formula	symmetry	system	functional	DOS near E_F (about ±0.2 eV) [states/eV per atom]
Ga2In2N3As	No. 8	-	DFT (r2SCAN)	0.108
Mg2NiAl	No. 194	-	DFT (r2SCAN)	0.327
LaAu2ZnAl	No. 119	(100) slab, slab thickness = 8.4 Å	hybrid DFT (HSE06)	0.535
HfPtAl	No. 194	using the TiPtAl cell parameters	DFT (LDA)	0.475